First-principles data

r²SCAN+U predicts that a disordered solid solution of YTi0.5V0.5O3 (No. 62) has a mean sizes of spin moments in atomic spheres (Ti) of 0.27 μB and a mean sizes of spin moments in atomic spheres (V) of 1.92 μB. r²SCAN+U gives a disordered solid solution of BaMo0.2Zr0.8(PO4)2 (No. 12) a mean sizes of spin moments in atomic spheres (Mo) of 1.11 μB. r²SCAN+U predicts that a disordered solid solution of NiTa0.5Sb1.5O6 (No. 136) has a mean sizes of spin moments in atomic spheres (Ni) of 1.71 μB. r²SCAN gives a disordered solid solution of Lu2Ru0.25Ti1.75O7 (No. 227) (remark: The cell didn't keep the structure that is given, since the atoms of one kind of site moved 0.18 Å together, so its values are those of a distorted form) a mean sizes of spin moments in atomic spheres (Ru) of 1.20 μB. r²SCAN gives a random alloy of Gd0.625Y0.375TaO4 (C2/c) a mean sizes of spin moments in atomic spheres (Gd) of 6.87 μB. r²SCAN gives a disordered solid solution of La0.5Mg0.5CoGe (No. 129) a mean sizes of spin moments in atomic spheres (Co) of 1.09 μB.